DFT results

Ir2 Sm1 Sn2 (I4/mmm, #139) by TM → total magnetic moment per atom 1.16 Bohr magnetons per atom
ordered HgAs$_{1.5}$P$_{0.5}$ (C2, #5) by r2SCAN → total magnetic moment per atom 0.00 Bohr magnetons per atom